Calculated properties

r2SCAN predicts that 99Ru Mössbauer spectroscopy of RuNa2O4 (P21/c) has a site-averaged isomer shift δIS (rel. to Ru metal) of 0.41 mm/s.
r2SCAN gives 99Ru Mössbauer spectroscopy of Ru3Si (P4/mmm) a site-averaged isomer shift δIS (rel. to Ru metal) of -0.18 mm/s.
r2SCAN predicts that 99Ru Mössbauer spectroscopy of Ru4Fe2La3 (P-1) has a site-averaged isomer shift δIS (rel. to Ru metal) of 0.02 mm/s.
r2SCAN predicts that the 99Ru Mössbauer spectrum of LaY3Ru (Cm) has a site-averaged isomer shift δIS (rel. to Ru metal) of 0.19 mm/s.